DFT results

Formula; Symmetry; Theory; Result
BaZnOTe; Cmcm, orthorhombic; r²SCAN+rVV10; "c-axis hole mass mh,c 0.34 m_0; hole eff. mass (b direction) 1.4 m_0; hole effective mass along the a axis 1.6 m_0"
ordered Cs0.5Rb0.5BiO2; C2, monoclinic; r2SCAN; "mh at 18° to [001] 1.1 m_0; hole eff. mass (b direction) 4.3 m_0; hole effective mass at 18° from the normal to the bc plane 9.4 m_0"